Simulation summary

Calculations on orthorhombic Zr₄N in Cmce, orthorhombic with r2SCAN meta-GGA yield an elastic constant (C44) of 61.2 GPa, an elastic constant (C55) of 78.0 GPa and an elastic constant (C66) of 37.8 GPa.

Calculations on cubic Ba₂MgWO₆(100) with a c-BN(100) overlayer with r²SCAN+rVV10 yield a work of separation of 2.38 J/m², a shortest distance across of 1.36 Å and an interface dipole of 0.997 eV.

Calculations on negative charge carriers (e⁻) in tetragonal BaBi₄O₆Br₂ in I4/mmm, tetragonal with HSE06 + spin-orbit coupling yield a Seebeck coefficient at 900 K (doping 1e+18 per cm³) of -77 μV/K, a Seebeck coefficient at 900 K (doping 1e+19 per cm³) of -82 μV/K and a Seebeck coefficient at 900 K (doping 1e+20 per cm³) of -103 μV/K.

Calculations on monoclinic BaSrAu₂Si₄P₆ in Pm, monoclinic with HISS yield a volume of 22.9 Å³/atom.

Calculations on PbBi2MgTi2O9 in P1 with HSEsol yield a calculated band gap of 3.25 eV.

With GW (G0W0 from r²SCAN), we obtain for cubic Mg₆TiO₈ in Fm-3m, cubic a calculated band gap of 6.70 eV.

With r2SCAN meta-GGA, we obtain for Ni3Zn3Ge4 in Im-3m a shear modulus of 49 GPa and a Young's modulus of 128 GPa.

With r²SCAN+rVV10, we obtain for Rb3LiHf11Te24 in P-1 a formation energy of -1.02 eV/atom.